| compound | space group | case | functional | unpaired electron count at charge 0 | unpaired electron count at charge -1 |
|---|---|---|---|---|---|
| IrAs3 | Im-3 | interstitial H | r²SCAN with HSE06 band edges | 1 | 0.00 |